DFT results

At the r²SCAN level, NaC$_2$O$_2$ [#14] shows an EFG V$_{zz}$ (Na) of 0.52 ×10²¹ V/m², an asymmetry parameter of the electric field gradient at Na of 0.84, a magnitude of the Na quadrupole coupling constant of 1.32 MHz and a highest Na NQR frequency of 0.732 MHz.
According to r²SCAN+rVV10, Nd$_4$AsTe$_3$ [#65] has a heat of formation of -1.76 eV per atom.
At the r²SCAN level, orthorhombic BaSi$_2$ [#62] shows a theoretical bandgap energy of 1.03 eV. As measured, it has a band gap of 1.3 eV (orthorhombic, BaSi2 type, 300 K, indirect; one of two listed values).
According to r²SCAN, SrCa$_2$FeH$_8$ [#164] has a V/N of 11.5 A^3/atom.
At the r²SCAN level, NaReCl$_6$ [#148] shows a spin polarisation near the Fermi level of 100 % and a maximum site-projected spin moment of 1.407 Bohr magnetons.
According to r²SCAN, Y$_2$Cu$_7$Zn$_3$ [#10] has an Y 4d PDOS at E$_F$ (states/eV/Y atom) of 1.28, a Cu 3d PDOS at E$_F$ (states/eV/Cu atom) of 0.12 and a Zn 3d PDOS at E$_F$ (states/eV/Zn atom) of 0.013.
At the r²SCAN level, amorphous Co$_{75}$Hf$_{19}$Ga$_6$ alloy (remark: a learned potential made the glass) shows a dens. of 10.562 g/cm3, an average number of nearest neighbors per atom of 12.445, an average nearest-neighbor bond length of 2.637 Å and an E$_{form}$ of -0.082 eV per atom.
At the r²SCAN level, amorphous W$_{52}$Ta$_{26}$Si$_{15}$P$_7$ alloy (remark: a learned potential made the glass; this method failed its lab check) shows a thermal conductivity at 600 K of 9.01 W/m-K.
At the r²SCAN level, NiPtO$_3$ [#14] (remark: without scattering by spins) shows a κ$_L$ along a at 300 K (BTE, r2SCAN) of 23.59 W/m-K, a r2SCAN lattice thermal conductivity κ$_L$ in the b direction at 300 K from the phonon Boltzmann equation of 19.65 W/m-K, a r2SCAN BTE lattice thermal conductivity along c at 300 K of 16.76 W/m-K, an isotope-pure κ$_{ph}$ at T = 300 K, averaged over directions (BTE, r2SCAN) of 20.22 W/m-K and a largest principal value of the r2SCAN BTE lattice thermal conductivity tensor at 300 K of 23.64 W/m-K.
At the HSE06 level, the (001) face of SeS [#1] (outermost layer half a plane of Se, subsurface Se, S and Se, from the bulk band edges) shows a CBM depth below vacuum of 3.39 eV.
At the r²SCAN+rVV10 level, K3ScPu2S6 [C2/m] shows an occupation n_3p per K atom of 6.0, a potassium 3p band centre (filled states only, valence band top at zero) of -14.17 eV, an occupation n_3d per Sc atom of 1.5, an occupation n_6d per Pu atom of 2.0, an occupation n_5f per Pu atom of 5.3 and a plutonium 5f band centre (filled states only, valence band top at zero) of -0.60 eV.
At the r²SCAN with HSE06 band edges level, an Y vacancy (V$_{\mathrm{Y}}$) in tetragonal YOF [#129] shows a ZPL (e⁻ capture at q = -2) of 4.34 eV, a lattice relaxation energy for electron capture by the -2 charge state of 1.41 eV, an average vibrational quantum for electron capture by a centre of charge -2 of 49 meV, a S (Huang–Rhys, lower bound) for e⁻ capture at q = -2 of 28.9, a classical nonradiative multiphonon (NMP) barrier for electron capture in charge state -2 of 1.53 eV and an E$_{em}$ (radiative e⁻ capture, initial charge -2) of 2.94 eV.
At the r²SCAN+SOC level, n-type conduction in cubic AlAs shows an absolute Seebeck coefficient S(T = 300 K) at doping level N = 1e+18 cm⁻³ of -458 μV K⁻¹, an absolute Seebeck coefficient S(T = 300 K) at doping level N = 1e+19 cm⁻³ of -264 μV K⁻¹, an absolute Seebeck coefficient S(T = 300 K) at doping level N = 1e+20 cm⁻³ of -100 μV K⁻¹ and an absolute Seebeck coefficient S(T = 300 K) at doping level N = 1e+21 cm⁻³ of -28 μV K⁻¹.
At the r²SCAN+rVV10 level, C$_{10}$H$_{14}$O$_4$Pt [#2] (+0.5% biaxial strain in the (001) plane) shows a strain-induced change in total energy of 0.051 meV atom⁻¹ and an average in-plane stress (σ$_{xx}$ + σ$_{yy}$)/2 (tensile > 0) of 0.153 GPa.
According to r²SCAN, NbAl [#123] has a bare intraband plasma frequency ħω_p of 6.06 eV, a minimum unscreened ħω_p over polarizations of 5.62 eV, a ħω of the lowest plasmon of 16.63 eV, a Q$_{LSP}$ (−ε′/ε″) at 633 nm of 0.29, an opaque-surface solar absorptance α$_{sol}$ of 36 % and a daylight transmittance of a 10 nm film of 28 %.
According to r²SCAN, Cu$_3$Au$_3$As$_2$ [#69] has a m$_e$* of 0.13 m0.